Simulation summary

1. Tl3U3TcS8 (space group R-3m): r²SCAN+rVV10 energy above hull 119 meV/atom, cohesive energy 4.91 eV/atom, states at Fermi level 0.35 per eV per atom, unenhanced Sommerfeld coefficient 12.3 mJ/(mol K²), density 7.10 g/cm³, formation energy with spin-orbit coupling -1.127 eV/atom
2. TaV2 Laves phase (space group Fd-3m), under uniaxial strain of -3% in the [110] direction: PBEsol+DMFT electronic heat capacity coefficient γ 12.330 mJ/(mol K²)
3. Hf6Fe5Ga (space group Immm): DFT-r2SCAN energy above hull 104 meV/atom, cohesive energy 5.53 eV/atom, states at Fermi level 0.45 per eV per atom, unenhanced Sommerfeld coefficient 12.6 mJ/(mol K²), density 12.22 g/cm³, formation energy with spin-orbit coupling -0.185 eV/atom
4. Ni6Ir2Ga (space group P-1): DFT-r2SCAN energy above hull 58 meV/atom, cohesive energy 5.08 eV/atom, states at Fermi level 1.03 per eV per atom, unenhanced Sommerfeld coefficient 21.78 mJ/(mol K²), density 12.62 g/cm³, formation energy with spin-orbit coupling -0.082 eV/atom
5. Pt2AgB (space group R-3m): DFT-r2SCAN energy above hull 90 meV/atom, cohesive energy 5.23 eV/atom, states at Fermi level 0.25 per eV per atom, unenhanced Sommerfeld coefficient 2.36 mJ/(mol K²), density 14.68 g/cm³, formation energy with spin-orbit coupling -0.092 eV/atom
6. DyRhGe2 (space group Immm): DFT-r2SCAN energy above hull 0.0 meV/atom, states at Fermi level 0.25 per eV per atom, unenhanced Sommerfeld coefficient 2.32 mJ/(mol K²), density 9.12 g/cm³
7. Sc8As3Se4S (space group R-3m): DFT-r2SCAN energy above hull 18 meV/atom, cohesive energy 5.18 eV/atom, states at Fermi level 0.44 per eV per atom, unenhanced Sommerfeld coefficient 16.5 mJ/(mol K²), density 4.80 g/cm³
8. Y2CoNiGa4 (space group Amm2): DFT-r2SCAN energy above hull 43 meV/atom, cohesive energy 4.22 eV/atom, states at Fermi level 0.53 per eV per atom, unenhanced Sommerfeld coefficient 10.00 mJ/(mol K²), density 6.94 g/cm³
9. In2CuGeO5 (space group P3m1), in the Sc2CuGeO5 lattice: PBEsol+DMFT electronic heat capacity coefficient γ 6.147 mJ/(mol K²)
10. TiTa6Ru5 (space group Cmmm): DFT-r2SCAN energy above hull 99 meV/atom, cohesive energy 7.35 eV/atom, states at Fermi level 0.66 per eV per atom, unenhanced Sommerfeld coefficient 18.6 mJ/(mol K²), density 14.38 g/cm³, formation energy with spin-orbit coupling -0.371 eV/atom
11. Sr2InSn3 (space group Cm): DFT-r2SCAN energy above hull 79 meV/atom, cohesive energy 3.17 eV/atom, states at Fermi level 0.44 per eV per atom, unenhanced Sommerfeld coefficient 6.30 mJ/(mol K²), density 5.77 g/cm³, formation energy with spin-orbit coupling -0.540 eV/atom
12. Pt2Au3Zn4 (space group C2/m): DFT-r2SCAN energy above hull 40 meV/atom, cohesive energy 3.41 eV/atom, states at Fermi level 0.22 per eV per atom, unenhanced Sommerfeld coefficient 4.59 mJ/(mol K²), density 15.08 g/cm³, formation energy with spin-orbit coupling -0.344 eV/atom